Simulation summary

crystal, space group, case, method, remark, result, experiment
Al2 Au1, Fm-3m, cell parameters taken from PtAl₂, revPBE, -, average DOS within approximately ±0.2 eV of the Fermi level 0.293 states/eV per atom; mean Fermi velocity ⟨vF⟩ 10.95 10⁵ m/s, -
C1 Hf1 Si1 Zr1, P4/mmm, -, DFT (PBEsol), -, E_f -0.4 eV per atom, -
auricupride (AuCu₃), -, -, r2SCAN meta-GGA, -, lowest optical phonon frequency at Γ (imaginary shown as negative) 125.7 cm⁻¹, -
Rh4 Sb1 Sc1 Ti2, I4/mmm, -, r2SCAN meta-GGA, -, mass density 8.93 g cm⁻³; decomposition energy ΔEd (compound minus competing phases) 230 meV per atom; E_coh 5.41 eV per atom; D(EF) 0.96 per eV per atom, -
Al1 O3 Sn1, P-31m, -, HSE06 hybrid DFT, -, computed band gap Eg 3.5 eV, -
beta-SiC, -, +1% biaxial strain parallel to (001), r2SCAN meta-GGA, -, hole effective mass (harmonic mean over directions) 0.455 m_0, "unstrained SiC (3C, F-43m): hole mass 0.45 m_e"
Si3 Sn1, R3m, -, GFN1-xTB (tight binding), -, atomic volume 24 Å³ per atom, -
As, Cmce, "sheet, thickness of 3 layers", rSCAN, -, computed band gap Eg 0.0 eV, "bulk As (black arsenic, Cmce): band gap 0.3 eV (direct, bulk)"
Zr6OsIn2, P-62m, -, r2SCAN meta-GGA, the magnetic order is undecided, net magnetic moment μ 0.1 μB per atom, -
Ni1 P4 Si3, I-42m, +2% biaxial strain parallel to (001), r2SCAN meta-GGA, -, strain energy Es 7.855 meV per atom; half-trace of the in-plane stress tensor (compression negative) 3.604 GPa, -
Cu2 Se4 W1, I-42m, -, HSE06+D3, -, E_f -0.3 eV per atom, -
BeAuScS3, P-3m1, -, r2SCAN meta-GGA, -, E_f -1.3 eV per atom, -
B2 C1 Lu1 Ni2, I4/mmm, "neutral point defect Vac_C, 30-atom simulation cell, with respect to the elemental phases", DFT-LDA, -, energy of formation 0.9 eV, -
B1 Ga2 P3, P3m1, -, PET-MAD-S 1.6 (machine-learned potential), doubtful, average lattice thermal conductivity at 300 K 36.37 W m⁻¹ K⁻¹; κ_lat ⊥ c at 300 K 36.78 W m⁻¹ K⁻¹; c-axis κ_lat at 300 K 35.56 W m⁻¹ K⁻¹; isotropic average of the lattice thermal conductivity tensor at 300 K in the absence of isotopic disorder 38.61 W m⁻¹ K⁻¹, -
arsenolite (As₄O₆), -, -, HSE06 hybrid DFT, -, computed direct band gap 5.47 eV, band gap 4.0 eV (senarmontite type)
zincblende CdS, -, -2.25% biaxial strain parallel to (111), DFT (PBEsol), -, polycrystalline Poisson's ratio ν (Hill average) 0.388; isotropic aggregate VP 4.253 km/s; S-wave velocity of the polycrystalline material 1.820 km/s; θD from the mean sound velocity 211.7 K, "unstrained CdS (P63mc): longitudinal speed of sound 4.5 km/s (single crystal, 300 K, piezoelectrically active mode); unstrained CdS (hexagonal, P63mc): Poisson's ratio 0.38 (polycrystal, 293 K); unstrained CdS (wurtzite, P63mc): transverse speed of sound 1.84 km/s, Debye temperature 219 K (0 K)"